1. Bi4Sc2In6Ga4O21 [Cm], (010) face: DFT (r2SCAN) surface energy σ 1.03 J m⁻²
2. SnO2 (110)/cubic CdSe (110) heterojunction: r²SCAN+rVV10 with HSE06 band edges ΔE_v (film relative to the substrate) -2.17 eV, ΔE_c (film relative to the substrate) -0.71 eV
3. GdAsTe [Pnma]: r²SCAN+rVV10 theoretical E_gap 0.31 eV
4. MgTiNi2Bi2 intermetallic [I-42d]: DFT (r2SCAN) pressure coefficient of the band gap dE_g/dP 4.0 meV/GPa, theoretical volumetric deformation potential of the energy gap -0.40 eV, theoretical V(∂E_g^dir/∂V) -0.01 eV, bulk modulus B 99.4 GPa